{"compound": "Sc2YAlN4", "space_group": "P3m1, #156", "method": "LDA+SOC", "electron band mass [m0]": 0.37}
{"compound": "HoAlTeO6", "space_group": "P-31c, #163", "method": "r2SCAN meta-GGA", "electron band mass [m0]": 0.58}
{"compound": "ordered Mg0.8Hg0.2S0.4Te0.6", "space_group": "Cm, #8", "method": "WC", "electron band mass [m0]": 0.18}
{"compound": "BaSrGeSe4", "space_group": "P2_1/m, #11", "method": "r2SCAN+rVV10", "electron band mass [m0]": 0.87}